Compound  Space group  Functional  Remark  Result
DyFeTeO6  P-31c  HSE06  4f moments left out  maximum absolute local magnetic moment on Fe (atomic-sphere integration) 4.06 μ_B
Ag5Br8  C2/m  HSE06  -  maximum absolute local magnetic moment on Ag (atomic-sphere integration) 0.27 μ_B; maximum absolute local magnetic moment on Br (atomic-sphere integration) 0.23 μ_B
chromium tantalate  No. 65  HSE06  -  maximum absolute local magnetic moment on Cr (atomic-sphere integration) 2.48 μ_B
CuPd3F9  No. 9  HSE06  -  maximum absolute local magnetic moment on Cu (atomic-sphere integration) 0.81 μ_B; maximum absolute local magnetic moment on Pd (atomic-sphere integration) 0.60 μ_B
MnHfO4  No. 13  HSE06  -  maximum absolute local magnetic moment on Mn (atomic-sphere integration) 2.56 μ_B
RbNaMnCl6  No. 149  HSE06  -  maximum absolute local magnetic moment on Mn (atomic-sphere integration) 3.17 μ_B
FeTcF6  No. 2  HSE06  -  maximum absolute local magnetic moment on Fe (atomic-sphere integration) 3.49 μ_B; maximum absolute local magnetic moment on Tc (atomic-sphere integration) 1.76 μ_B
NaLiMoCl6  No. 163  HSE06  -  maximum absolute local magnetic moment on Mo (atomic-sphere integration) 1.41 μ_B
Ra2CeIrO6  Fm-3m  HSE06  -  maximum absolute local magnetic moment on Ir (atomic-sphere integration) 0.52 μ_B
RbMnBrCl2  No. 166  HSE06  -  maximum absolute local magnetic moment on Mn (atomic-sphere integration) 4.47 μ_B
Li3MgRh2O6  No. 12  HSE06  -  maximum absolute local magnetic moment on Rh (atomic-sphere integration) 0.57 μ_B
Li2YUF8  No. 82  HSE06  -  maximum absolute local magnetic moment on U (atomic-sphere integration) 2.53 μ_B
CsHgNiCl6  No. 5  HSE06  -  maximum absolute local magnetic moment on Ni (atomic-sphere integration) 1.64 μ_B; maximum absolute local magnetic moment on Cl (atomic-sphere integration) 0.16 μ_B; maximum absolute local magnetic moment on Hg (atomic-sphere integration) 0.12 μ_B
CaFe2(HPO4)(PO4)2  P21/c  HSE06  -  maximum absolute local magnetic moment on Fe (atomic-sphere integration) 4.07 μ_B
Na6AuF12  No. 2  HSE06  -  maximum absolute local magnetic moment on F (atomic-sphere integration) 0.48 μ_B
Rb3CoCl5  I4/mcm  HSE06  -  maximum absolute local magnetic moment on Co (atomic-sphere integration) 2.58 μ_B